Simulation summary

Compound  Space group  Method  Remark  Result
rhombohedral Y<sub>2</sub>LiKO<sub>4</sub>  R-3m, #166  r2SCAN meta-GGA  -  conventional cell volume (hexagonal axes) 337.7 Å³; number of formula units Z 3
tetragonal TlCd<sub>2</sub>CsP<sub>2</sub>  P4/nmm, #129  r2SCAN+rVV10  -  conventional cell volume 321.2 Å³; number of atoms in the cell 12
cubic LaSrAgTeO<sub>6</sub>  F-43m, #216  DFT (PBE)  -  conventional cell volume (40 atoms) 586.0 Å³
orthorhombic Nb<sub>2</sub>ZrCN<sub>2</sub>  Immm, #71  DFT (PBEsol)  -  conventional cell volume 133.7 Å³; number of formula units Z 2
monoclinic NiPdGeSi  Pm, #6  DFT (PBEsol)  -  conventional cell volume (8 atoms) 111.2 Å³; volume per atom 13.90 Å³
LuCoSi  Pnma  DFT (PBE)  -  conventional cell volume 190.4 Å³; number of formula units Z 4; volume per atom 15.87 Å³
monoclinic Cd<sub>10</sub>Au<sub>3</sub>AgMg<sub>2</sub>  Cm, #8  r2SCAN meta-GGA  -  conventional cell volume (32 atoms) 648.8 Å³
ScRu2  P63/mmc  r2SCAN meta-GGA  -  conventional cell volume 193.6 Å³; number of formula units Z 4
tetragonal AuBaGe<sub>3</sub>  I4mm, #107  DFT (PBEsol)  -  conventional cell volume 220.5 Å³; number of atoms in the cell 10
cubic Sc<sub>4</sub>ZnMgO<sub>8</sub>  F-43m, #216  DFT (PBEsol)  -  conventional cell volume 660.0 Å³; number of formula units Z 4
orthorhombic Pb<sub>3</sub>Ge<sub>3</sub>Si<sub>4</sub>  Imm2, #44  MACE-MPA-0 (machine-learned potential)  doubtful: it relaxed to a cell whose proportions differ from the given one's by over 8%  conventional cell volume (20 atoms) 539.6 Å³; volume per atom 26.98 Å³
trigonal SnPb<sub>2</sub>Se<sub>3</sub>  P-3m1, #164  MACE-MPA-0 (machine-learned potential)  -  conventional cell volume (6 atoms) 176.1 Å³; volume per atom 29.35 Å³
orthorhombic TiPt<sub>2</sub>O<sub>6</sub>  Pbcn, #60  r2SCAN+U  -  conventional cell volume 382.0 Å³; number of formula units Z 4
tetragonal Ni<sub>3</sub>Sc<sub>4</sub>Li  I4/mmm, #139  r2SCAN meta-GGA  -  conventional cell volume 260.3 Å³; number of atoms in the cell 16; volume per atom 16.27 Å³
tetragonal Pt<sub>4</sub>Sr<sub>2</sub>As<sub>2</sub>P  I-4m2, #119  r2SCAN meta-GGA  -  conventional cell volume 358.2 Å³; number of formula units Z 2; volume per atom 19.90 Å³
monoclinic Zr<sub>4</sub>SrBa<sub>3</sub>O<sub>12</sub>  Pm, #6  SevenNet-l3i5 (machine-learned potential)  -  conventional cell volume 302.9 Å³; number of formula units Z 1; volume per atom 15.14 Å³
Heusler SnPd<sub>2</sub>Mn  -  DFT-LDA  -  conventional cell volume 247.0 Å³; number of formula units Z 4; volume per atom 15.44 Å³
Cd2Zn6S5Te3  P3m1  DFT (PBEsol)  -  conventional cell volume 379.6 Å³; number of formula units Z 1
chalcopyrite SnZnP<sub>2</sub>  -  HSE06 hybrid DFT  -  conventional cell volume 364.6 Å³; number of formula units Z 4; volume per atom 22.79 Å³
monoclinic Fe<sub>3</sub>CaN<sub>3</sub>  P2<sub>1</sub>/m, #11  r2SCAN meta-GGA  -  conventional cell volume (Z = 2) 163.4 Å³; volume per atom 11.67 Å³
Sn2BiTaO6  Fm-3m  DFT-LDA  -  conventional cell volume (40 atoms) 591.8 Å³
chalcopyrite SnCdSb<sub>2</sub>  -  DFT-LDA  -  conventional cell volume 525.0 Å³; number of formula units Z 4
cubic SnAu<sub>2</sub>Ni  F-43m, #216  MACE-MPA-0 (machine-learned potential)  -  conventional cell volume (Z = 4) 277.5 Å³
rhombohedral InSb<sub>3</sub>SeTe<sub>5</sub>  R3m, #160  DFT-LDA  -  conventional cell volume (hexagonal axes) 885.6 Å³; number of formula units Z 3